DFT results

Measurements on unstrained CaWO4 (scheelite, I41/a) find an electronic permittivity of 3.75 (along c) and a size of the birefringence of 0.016 (single crystal, at 589 nm). Measurements on unstrained CaWO4 (tetragonal, I41/a) find a refractive index of 1.92 (anisotropic).
Task: estimate the r2SCAN+D3(BJ) result for scheelite calcium tungstate (uniaxial [001] strain of +2%).
Answer: ⟨ε_∞⟩ 3.570, orientationally averaged refractive index in the long-wavelength limit 1.889 and birefringence (n_e − n_o) 0.013